At the r2SCAN+rVV10 level, orthorhombic Ti3Sn shows a magnetic moment per formula unit of 0.00 μB.

According to r²SCAN, GdFe3Al9 (C2/m) has a net magnetic moment of 2.24 μB/formula unit.

At the r2SCAN+rVV10 level, Mn5Ni6P6 (#139) shows a magnetic moment of 3.87 μB per formula unit.

At the r2SCAN+U level, HgCrF5 (C2/c) shows a total spin moment of 0.00 μB per formula unit.